Simulation summary

crystal; symmetry; theory; volume of the unit cell [Å³]; number of formula units Z
BaRuTeO6; P312; HSE06; 137.6; 1